{"compound": "ordered Ba0.5Sr0.5Ga2", "space_group": "P6/mmm, #191", "method": "DFT-r2SCAN", "energy above the ground-state hull [meV atom⁻¹]": 2, "energy of cohesion [eV atom⁻¹]": 3.12, "DOS at E_F [per eV per atom]": 0.50, "band-structure Sommerfeld coefficient γ_band [mJ/(mol K²)]": 3.51, "calculated density [g/cm3]": 5.12}
{"compound": "Y3Ni2Rh2Si4", "space_group": "Immm, #71", "method": "DFT-r2SCAN", "energy above the ground-state hull [meV atom⁻¹]": 0.0, "energy of cohesion [eV atom⁻¹]": 5.68, "DOS at E_F [per eV per atom]": 0.42, "band-structure Sommerfeld coefficient γ_band [mJ/(mol K²)]": 11.0, "calculated density [g/cm3]": 6.16}
{"compound": "CaCo5As3", "space_group": "Cmcm, #63", "method": "DFT-r2SCAN", "energy above the ground-state hull [meV atom⁻¹]": 69, "energy of cohesion [eV atom⁻¹]": 4.12, "DOS at E_F [per eV per atom]": 0.36, "band-structure Sommerfeld coefficient γ_band [mJ/(mol K²)]": 7.65, "calculated density [g/cm3]": 7.21}
{"compound": "Ag5Au4Sn", "space_group": "C2/m, #12", "method": "DFT-r2SCAN", "energy above the ground-state hull [meV atom⁻¹]": 66, "energy of cohesion [eV atom⁻¹]": 3.15, "DOS at E_F [per eV per atom]": 0.29, "band-structure Sommerfeld coefficient γ_band [mJ/(mol K²)]": 6.8, "calculated density [g/cm3]": 13.31, "energy of formation including the spin-orbit interaction [eV atom⁻¹]": -0.011}
{"compound": "Hf3ZrBi2As2", "space_group": "P3m1, #156", "method": "DFT-r2SCAN", "energy above the ground-state hull [meV atom⁻¹]": 0.0, "energy of cohesion [eV atom⁻¹]": 5.18, "DOS at E_F [per eV per atom]": 0.25, "band-structure Sommerfeld coefficient γ_band [mJ/(mol K²)]": 4.72, "calculated density [g/cm3]": 10.98, "energy of formation including the spin-orbit interaction [eV atom⁻¹]": -0.780}
{"compound": "Mg8In2Ga", "space_group": "C2/m, #12", "method": "DFT-r2SCAN", "energy above the ground-state hull [meV atom⁻¹]": 49, "energy of cohesion [eV atom⁻¹]": 2.01, "DOS at E_F [per eV per atom]": 0.36, "band-structure Sommerfeld coefficient γ_band [mJ/(mol K²)]": 9.3, "calculated density [g/cm3]": 3.43}
{"compound": "Mg3Pd12Ag", "space_group": "P4/mmm, #123", "method": "DFT-r2SCAN", "energy above the ground-state hull [meV atom⁻¹]": 12, "energy of cohesion [eV atom⁻¹]": 3.93, "DOS at E_F [per eV per atom]": 0.94, "band-structure Sommerfeld coefficient γ_band [mJ/(mol K²)]": 35.4, "calculated density [g/cm3]": 9.93}
{"compound": "BaSn2Bi", "space_group": "Cmcm, #63", "method": "r²SCAN+rVV10", "energy above the ground-state hull [meV atom⁻¹]": 62, "energy of cohesion [eV atom⁻¹]": 3.44, "DOS at E_F [per eV per atom]": 0.32, "band-structure Sommerfeld coefficient γ_band [mJ/(mol K²)]": 3.08, "calculated density [g/cm3]": 7.05, "energy of formation including the spin-orbit interaction [eV atom⁻¹]": -0.517}
{"compound": "Zr2Mo3Co", "space_group": "R-3m, #166", "method": "DFT-r2SCAN", "energy above the ground-state hull [meV atom⁻¹]": 83, "energy of cohesion [eV atom⁻¹]": 5.59, "DOS at E_F [per eV per atom]": 0.80, "band-structure Sommerfeld coefficient γ_band [mJ/(mol K²)]": 11.34, "calculated density [g/cm3]": 8.51}
{"compound": "SrZn3Sb3", "space_group": "R-3, #148", "method": "r²SCAN+rVV10", "energy above the ground-state hull [meV atom⁻¹]": 71, "energy of cohesion [eV atom⁻¹]": 2.57, "DOS at E_F [per eV per atom]": 0.31, "band-structure Sommerfeld coefficient γ_band [mJ/(mol K²)]": 5.11, "calculated density [g/cm3]": 5.60, "energy of formation including the spin-orbit interaction [eV atom⁻¹]": -0.372}
{"compound": "Y5HfSb6", "space_group": "C2/m, #12", "method": "r²SCAN+rVV10", "energy above the ground-state hull [meV atom⁻¹]": 27, "energy of cohesion [eV atom⁻¹]": 5.02, "DOS at E_F [per eV per atom]": 0.21, "band-structure Sommerfeld coefficient γ_band [mJ/(mol K²)]": 5.9, "calculated density [g/cm3]": 6.60, "energy of formation including the spin-orbit interaction [eV atom⁻¹]": -1.255}
{"compound": "FeCo2Ir9", "space_group": "P4/mmm", "method": "DFT-r2SCAN", "energy above the ground-state hull [meV atom⁻¹]": 46, "energy of cohesion [eV atom⁻¹]": 6.52, "DOS at E_F [per eV per atom]": 0.83, "band-structure Sommerfeld coefficient γ_band [mJ/(mol K²)]": 23.5, "calculated density [g/cm3]": 19.33, "energy of formation including the spin-orbit interaction [eV atom⁻¹]": -0.010}
{"compound": "Na3PdBr6", "space_group": "R-3", "method": "r²SCAN+rVV10", "energy above the ground-state hull [meV atom⁻¹]": 67, "energy of cohesion [eV atom⁻¹]": 2.83, "DOS at E_F [per eV per atom]": 0.55, "band-structure Sommerfeld coefficient γ_band [mJ/(mol K²)]": 13.0, "calculated density [g/cm3]": 3.92}
{"compound": "PdCu4Ga", "space_group": "P-3m1, #164", "method": "DFT-r2SCAN", "energy above the ground-state hull [meV atom⁻¹]": 83, "energy of cohesion [eV atom⁻¹]": 3.89, "DOS at E_F [per eV per atom]": 0.32, "band-structure Sommerfeld coefficient γ_band [mJ/(mol K²)]": 4.50, "calculated density [g/cm3]": 9.49}
{"compound": "Y3IrC4", "space_group": "C2/m", "method": "DFT-r2SCAN", "energy above the ground-state hull [meV atom⁻¹]": 104, "energy of cohesion [eV atom⁻¹]": 6.68, "DOS at E_F [per eV per atom]": 0.24, "band-structure Sommerfeld coefficient γ_band [mJ/(mol K²)]": 4.56, "calculated density [g/cm3]": 6.81, "energy of formation including the spin-orbit interaction [eV atom⁻¹]": -0.431}
{"compound": "ordered Zr0.75Ti0.25", "space_group": "P6_3/mmc, #194", "method": "DFT-r2SCAN", "energy above the ground-state hull [meV atom⁻¹]": 43, "energy of cohesion [eV atom⁻¹]": 5.40, "DOS at E_F [per eV per atom]": 0.82, "band-structure Sommerfeld coefficient γ_band [mJ/(mol K²)]": 1.93, "calculated density [g/cm3]": 6.09}
{"compound": "Ba2PaZrO6", "space_group": "P4/mmm, #123", "method": "DFT-r2SCAN", "energy above the ground-state hull [meV atom⁻¹]": 49, "energy of cohesion [eV atom⁻¹]": 6.82, "DOS at E_F [per eV per atom]": 0.43, "band-structure Sommerfeld coefficient γ_band [mJ/(mol K²)]": 10.0, "calculated density [g/cm3]": 6.99, "energy of formation including the spin-orbit interaction [eV atom⁻¹]": -3.507}
{"compound": "Ca2Ir3CuSi4", "space_group": "P-4m2, #115", "method": "DFT-r2SCAN", "energy above the ground-state hull [meV atom⁻¹]": 87, "energy of cohesion [eV atom⁻¹]": 5.60, "DOS at E_F [per eV per atom]": 0.53, "band-structure Sommerfeld coefficient γ_band [mJ/(mol K²)]": 12.4, "calculated density [g/cm3]": 8.30, "energy of formation including the spin-orbit interaction [eV atom⁻¹]": -0.782}
{"compound": "Fe2Co3Ir4", "space_group": "C2/m", "method": "DFT-r2SCAN", "energy above the ground-state hull [meV atom⁻¹]": 95, "energy of cohesion [eV atom⁻¹]": 5.79, "DOS at E_F [per eV per atom]": 0.84, "band-structure Sommerfeld coefficient γ_band [mJ/(mol K²)]": 17.73, "calculated density [g/cm3]": 15.21, "energy of formation including the spin-orbit interaction [eV atom⁻¹]": -0.019}
{"compound": "Mg4RuGa5", "space_group": "I4mm", "method": "DFT-r2SCAN", "energy above the ground-state hull [meV atom⁻¹]": 105, "energy of cohesion [eV atom⁻¹]": 2.90, "DOS at E_F [per eV per atom]": 0.17, "band-structure Sommerfeld coefficient γ_band [mJ/(mol K²)]": 4.1, "calculated density [g/cm3]": 4.74}
{"compound": "NbNi3Ga2", "space_group": "P4/mmm, #123", "method": "DFT-r2SCAN", "energy above the ground-state hull [meV atom⁻¹]": 80, "energy of cohesion [eV atom⁻¹]": 4.67, "DOS at E_F [per eV per atom]": 0.68, "band-structure Sommerfeld coefficient γ_band [mJ/(mol K²)]": 9.60, "calculated density [g/cm3]": 8.96}
{"compound": "Ca2FePt3Ge4", "space_group": "P-4m2, #115", "method": "DFT-r2SCAN", "energy above the ground-state hull [meV atom⁻¹]": 38, "energy of cohesion [eV atom⁻¹]": 4.84, "DOS at E_F [per eV per atom]": 0.40, "band-structure Sommerfeld coefficient γ_band [mJ/(mol K²)]": 9.5, "calculated density [g/cm3]": 9.09, "energy of formation including the spin-orbit interaction [eV atom⁻¹]": -0.693}
{"compound": "Hf2CuZn3", "space_group": "Fmmm, #69", "method": "DFT-r2SCAN", "energy above the ground-state hull [meV atom⁻¹]": 43, "energy of cohesion [eV atom⁻¹]": 3.73, "DOS at E_F [per eV per atom]": 0.66, "band-structure Sommerfeld coefficient γ_band [mJ/(mol K²)]": 9.36, "calculated density [g/cm3]": 10.58, "energy of formation including the spin-orbit interaction [eV atom⁻¹]": -0.228}
{"compound": "TiNbCu", "space_group": "P4/nmm, #129", "method": "DFT-r2SCAN", "energy above the ground-state hull [meV atom⁻¹]": 21, "energy of cohesion [eV atom⁻¹]": 5.08, "DOS at E_F [per eV per atom]": 0.88, "band-structure Sommerfeld coefficient γ_band [mJ/(mol K²)]": 6.24, "calculated density [g/cm3]": 7.33}
{"compound": "YNi3Cu9", "space_group": "C2/m, #12", "method": "DFT-r2SCAN", "energy above the ground-state hull [meV atom⁻¹]": 30, "energy of cohesion [eV atom⁻¹]": 4.18, "DOS at E_F [per eV per atom]": 0.45, "band-structure Sommerfeld coefficient γ_band [mJ/(mol K²)]": 13.8, "calculated density [g/cm3]": 8.51}
{"compound": "ScNb5C6", "space_group": "C2/m", "method": "DFT-r2SCAN", "energy above the ground-state hull [meV atom⁻¹]": 0.0, "energy of cohesion [eV atom⁻¹]": 7.54, "DOS at E_F [per eV per atom]": 0.29, "band-structure Sommerfeld coefficient γ_band [mJ/(mol K²)]": 8.2, "calculated density [g/cm3]": 7.08}
{"compound": "Y4Rh3Au", "space_group": "P4/mmm, #123", "method": "DFT-r2SCAN", "energy above the ground-state hull [meV atom⁻¹]": 13, "energy of cohesion [eV atom⁻¹]": 5.41, "DOS at E_F [per eV per atom]": 0.51, "band-structure Sommerfeld coefficient γ_band [mJ/(mol K²)]": 9.52, "calculated density [g/cm3]": 8.62, "energy of formation including the spin-orbit interaction [eV atom⁻¹]": -0.886}
{"compound": "Y3MgPd3", "space_group": "Cmcm, #63", "method": "DFT-r2SCAN", "energy above the ground-state hull [meV atom⁻¹]": 41, "energy of cohesion [eV atom⁻¹]": 4.55, "DOS at E_F [per eV per atom]": 0.66, "band-structure Sommerfeld coefficient γ_band [mJ/(mol K²)]": 10.92, "calculated density [g/cm3]": 6.53}
{"compound": "Zr3Ru2Zn", "space_group": "P4/mmm, #123", "method": "DFT-r2SCAN", "energy above the ground-state hull [meV atom⁻¹]": 12, "energy of cohesion [eV atom⁻¹]": 5.76, "DOS at E_F [per eV per atom]": 0.23, "band-structure Sommerfeld coefficient γ_band [mJ/(mol K²)]": 3.18, "calculated density [g/cm3]": 8.48}
{"compound": "Sr3BiFe2O9", "space_group": "P-3m1, #164", "method": "r²SCAN+U", "energy above the ground-state hull [meV atom⁻¹]": 37, "DOS at E_F [per eV per atom]": 0.06, "band-structure Sommerfeld coefficient γ_band [mJ/(mol K²)]": 2.2, "calculated density [g/cm3]": 6.35, "energy of formation including the spin-orbit interaction [eV atom⁻¹]": -2.135}
{"compound": "Ba3Pt2Ag4", "space_group": "C2/m, #12", "method": "DFT-r2SCAN", "energy above the ground-state hull [meV atom⁻¹]": 40, "energy of cohesion [eV atom⁻¹]": 3.68, "DOS at E_F [per eV per atom]": 0.32, "band-structure Sommerfeld coefficient γ_band [mJ/(mol K²)]": 6.66, "calculated density [g/cm3]": 8.17, "energy of formation including the spin-orbit interaction [eV atom⁻¹]": -0.434}
{"compound": "Ca5La", "space_group": "Amm2", "method": "DFT-r2SCAN", "energy above the ground-state hull [meV atom⁻¹]": 22, "energy of cohesion [eV atom⁻¹]": 2.37, "DOS at E_F [per eV per atom]": 0.77, "band-structure Sommerfeld coefficient γ_band [mJ/(mol K²)]": 10.92, "calculated density [g/cm3]": 2.22}